First-principles data

| Compound | Symmetry | Case | Method | Remark | Result |
|---|---|---|---|---|---|
| orthorhombic NpSeI | #59 | - | r2SCAN+rVV10 | - | magnitude of the spin contribution to the neptunium magnetic moment in the presence of SOC 3.60 μ_B |
| monoclinic RbNaV2O6 | #15 | - | DFT (r2SCAN) | - | cell volume per atom 15.6 Å3/atom |
| KZr2Te6 | Amm2 | - | r2SCAN+rVV10 | - | number of electrons in occupied 5p states per Te atom 4.4; normalized first moment of the occupied Te 5p projected density of states about EF -3.03 eV |
| Fddd TiSi2(001) on I4/mmm ZrAl3(001) | - | - | r2SCAN+rVV10 | - | work of separation per unit area 3.03 J/m²; minimum interfacial distance 2.59 angstrom; Φ(TiSi2) − Φ(ZrAl3) -0.46 eV |
| monoclinic NaV4O8 | #8 | - | hybrid DFT (HSE06) | - | calculated minimum direct band gap 1.51 eV |
| tetragonal Sc2PdGa8 | #123 | - | DFT (r2SCAN) | - | bulk modulus 90 GPa |
| Ca4PdIn | C2/c | (110) surface, 14.5 Å film | r2SCAN+rVV10 | doubtful: it includes the strain energy of another functional's geometry | E_surf 0.73 J/m² |
| tetragonal CaTiPt2Al | #119 | - | DFT (r2SCAN) | - | density of states at the Fermi energy including spin-orbit interaction 0.73 per eV per atom; E_coh (SOC) 5.13 eV/atom |
| CsCl-type ruthenium monosilicide | - | isolated Ag solute atom | DFT (r2SCAN) | it replaces Si; with a chemical potential of -1.3 eV for the replaced atom | solution energy relative to the elemental solute 0.97 eV |
| cubic silver orthothiophosphate (Ag3PS4) | #215 | - | hybrid DFT (HSE06) | - | lattice parameter a 5.620 angstrom; density 4.518 g/cc; mean distance to the closest neighbouring atom 2.255 angstrom; minimum distance from Ag to its nearest neighbors 2.583 angstrom; d_max from Ag to its first coordination shell 2.583 angstrom |
| Ag2GaAlO4 | Pnnm | - | PET-OMAD-S (machine-learned potential) | - | VRH shear modulus G 54.20 GPa; Young's modulus (Voigt–Reuss–Hill average) 145.7 GPa; νH 0.344; vL (polycrystal) 5.775 km/s; polycrystalline shear wave velocity 2.818 km/s; ΘD (elastic) 418.2 K |
| Zn2TeSe | I-42d | - | hybrid DFT (HSE06) | - | magnetization M 0.00 Bohr magnetons per atom |